Compound & Space group & Theory & Result \\
\hline
rhombohedral BaRhInSn & R3m, rhombohedral & r2SCAN & R(450 nm) 33 %; R(550 nm) 49 %; R(633 nm) 51 %; R(650 nm) 51 % \\
Ba2YSb2 & Ibam & r2SCAN+rVV10 & DOS at the Fermi level (SOC included) 0.40 per eV per atom \\